Formula & Space group & Functional & Result \\
\hline
CaSc2AlO & P4/mmm & GGA-PBEsol & conventional cell volume (5 atoms) 89.31 Å³; volume per atom 17.86 Å³ \\
LaThIrC$_{2}$ & I4mm, #107 & r²SCAN & conventional cell volume (10 atoms) 188.7 Å³ \\
Ba$_{3}$InN & Imma, #74 & rev-vdW-DF2 & conventional cell volume (Z = 4) 675.6 Å³ \\
Nb3Ru4Cu & I4/mmm & HSE & conventional cell volume 237.9 Å³; number of atoms in the cell 16 \\
lanthanum silver oxysulfide (LaAgOS) & P4/nmm, #129 & r²SCAN & conventional cell volume 150.6 Å³; number of formula units Z 2 \\
NiRhAl & P3m1 & r²SCAN & conventional cell volume (3 atoms) 38.23 Å³ \\
xenotime holmium phosphate & - & rVV10 & conventional cell volume (24 atoms) 291.4 Å³ \\
AlBNP & P3m1, #156 & r²SCAN & conventional cell volume (Z = 1) 45.79 Å³ \\
In$_{2}$NP & R$\bar{3}$m, #166 & PET-OMAD-S (machine-learned potential) & conventional cell volume (hexagonal axes) 195.8 Å³; number of formula units Z 3 \\
Sc$_{2}$S$_{2}$Se & P$\bar{3}$m1, #164 & PBE+D3(BJ) & conventional cell volume 135.2 Å³; number of atoms in the cell 5; volume per atom 27.04 Å³ \\
platinum monoboride (PtB) & I4/mmm, #139 & MS-B86bl & conventional cell volume 109.3 Å³; number of formula units Z 4 \\
Ti$_{5}$MoN$_{6}$ & P$\bar{6}$2m, #189 & GGA-PBEsol & conventional cell volume (Z = 1) 114.5 Å³ \\
Cu$_{5}$Co$_{3}$ & P$\bar{6}$m2, #187 & SevenNet-0 (machine-learned potential) & conventional cell volume (8 atoms) 101.2 Å³ \\
Ba$_{3}$MgS$_{3}$Cl$_{2}$ & P6$_{3}$/mcm, #193 & r2SCAN+rVV10 & conventional cell volume 458.3 Å³; number of atoms in the cell 18 \\
barium hydride iodide (BaHI) & P4/nmm, #129 & r²SCAN & conventional cell volume (6 atoms) 175.7 Å³ \\
SrIn$_{2}$Se$_{4}$ & I422, #97 & PET-OMat-S (machine-learned potential) & conventional cell volume 424.2 Å³; number of formula units Z 2; volume per atom 30.30 Å³ \\
vacancy-ordered double perovskite Cs2SnCl6 & Fm-3m & vdW-DF-cx & conventional cell volume 1117 Å³; number of atoms in the cell 36; volume per atom 31.03 Å³ \\
Mo$_{4}$GaTe$_{4}$Se$_{4}$ & F$\bar{4}$3m, #216 & MS1 & conventional cell volume 1221 Å³; number of formula units Z 4 \\
Sr$_{4}$PBr$_{5}$ & C2/m, #12 & GGA-PBEsol & conventional cell volume (20 atoms) 693.9 Å³; volume per atom 34.69 Å³ \\
Y2ScAlO6 & R-3 & SevenNet-l3i5+D3(BJ) (machine-learned potential) & conventional cell volume (hexagonal axes, Z = 3) 342.0 Å³ \\
Hf3TiPd12 & P4/mmm & r²SCAN & conventional cell volume 248.5 Å³; number of formula units Z 1; volume per atom 15.53 Å³ \\
Y$_{3}$BiCl$_{12}$ & Im$\bar{3}$m, #229 & LDA & conventional cell volume 1127 Å³; number of atoms in the cell 32; volume per atom 35.21 Å³ \\
Li2BeB2O5 & C2221 & r²SCAN & conventional cell volume (Z = 4) 280.8 Å³ \\
Ni$_{3}$RhSi$_{4}$ & P2$_{1}$/m, #11 & r²SCAN & conventional cell volume 199.2 Å³; number of formula units Z 2 \\